DFT results

According to r2SCAN, tetragonal calcium gadolinium hydride CaGd2H6 (I4/mmm, tetragonal) has a largest atomic moment of 6.94 μB, a magnetisation of 1.53 T, a size of the spin polarisation at Fermi level of 18 % and a lead of parallel spins over the best other order of 2 meV per magnetic atom.